Calculated properties

HSE06 gives NbOsP (F-43m) a conventional cell volume of 199.4 Å³, a number of formula units Z of 4 and a volume per atom of 16.62 Å³.
r2SCAN gives Y2SiO4Te (Pbcm) a conventional cell volume (Z = 4) of 472.3 Å³.